Calculations on a sheet of InGaSeTe (two layers, parallel, Se over Te) with PBE+D3(BJ) yield a binding energy per unit area between the two layers of 0.189 J m-2.
With DFT (LDA), we obtain for a two-dimensional structure of Ga₂TeSe (bilayer, 180° twist, Te on top of Ga) a binding energy per unit area between the two layers of 0.183 J m-2.